Simulation summary

Formula; Symmetry; Method; Result; measured
KICl; I4/mmm; hybrid DFT (HSE06); calculated smallest direct gap 2.70 eV; -
BiCd2O6As; Cmc21; DFT (PBE); calculated smallest direct gap 2.19 eV; -
rock salt barium telluride; Fm-3m; r²SCANh; "calculated smallest direct gap 2.87 eV; ρ 5.00 g/cm3"; density 5.13 g/cm³ (298 K)
SeO2 (selenium(IV) oxide); Ama2; r²SCAN+rVV10; calculated smallest direct gap 4.18 eV; -
BaThO3 (barium thorate); Imma; hybrid DFT (HSE06); calculated smallest direct gap 5.10 eV; -
CuYBaTe2S; Cmcm; hybrid DFT (HSE06); calculated smallest direct gap 1.81 eV; -
P4OS4; P21; r²SCAN+D4; calculated smallest direct gap 2.60 eV; -
CsMgF3 (cesium magnesium fluoride); Pm-3m; hybrid DFT (HSE06); calculated smallest direct gap 9.12 eV; -
Fe2AgKTe4; P2; hybrid DFT (HSE06); calculated smallest direct gap 1.21 eV; -
C4H5O2N3; P1; HSE06+D3; "calculated smallest direct gap 4.08 eV; ρ 1.64 g/cm3; energy relative to competing phases 114 meV atom⁻¹"; -
TaMnSr2O6; I4/m; hybrid DFT (HSE06); calculated smallest direct gap 2.85 eV; -
Na2ZnIn2S5; C2/m; hybrid DFT (HSE06); calculated smallest direct gap 2.13 eV; -
IrPSe; R3; HSE06+D3; "calculated smallest direct gap 3.00 eV; calculated fundamental gap including spin–orbit effects 2.06 eV; ρ 10.62 g/cm3; energy relative to competing phases -179 meV atom⁻¹"; IrPSe (pyrite-type derivative): density 10.3 g/cm³ (298 K, ordered, X-ray density)
InMgKSb2; P2/m; HSEsol; "calculated smallest direct gap 0.78 eV; ρ 4.34 g/cm3; energy relative to competing phases 9 meV atom⁻¹"; -
Cd2Ba2As3; C2/m; hybrid DFT (HSE06); calculated smallest direct gap 0.67 eV; -
SnAgNaTe2; P4/nmm; HSEsol; "calculated smallest direct gap 0.84 eV; ρ 6.09 g/cm3; energy relative to competing phases 17 meV atom⁻¹"; -
PbCaSr; F-43m; DFT (r2SCAN); calculated smallest direct gap 0.85 eV; -
GaPbI5; P4/n; hybrid DFT (HSE06); calculated smallest direct gap 2.49 eV; -
InCN2F; Pmmm; hybrid DFT (HSE06); "calculated smallest direct gap 2.42 eV; ρ 3.83 g/cm3; energy relative to competing phases 78 meV atom⁻¹"; -
TaRbCs2S4; P212121; hybrid DFT (HSE06); "calculated smallest direct gap 3.91 eV; calculated fundamental gap including spin–orbit effects 3.89 eV; ρ 3.81 g/cm3; energy relative to competing phases 0 meV atom⁻¹"; -
TlNbO3 (thallium niobate); I41md; hybrid DFT (HSE06); calculated smallest direct gap 2.21 eV; -
Ba2PbIrO6; C2/m; DFT (r2SCAN); calculated smallest direct gap 0.40 eV; -
CuAl2SbSe2; Cmc21; hybrid DFT (HSE06); calculated smallest direct gap 1.25 eV; -
Pd3Cs2S4; Fmmm; hybrid DFT (HSE06); calculated smallest direct gap 2.53 eV; -